DFT results

pyrite-type N₂Si
functional: r2SCAN
calculated least direct gap: 6.36 eV

CsCuS₄Y₂ in Cmcm, #63
functional: HSE06
calculated least direct gap: 2.03 eV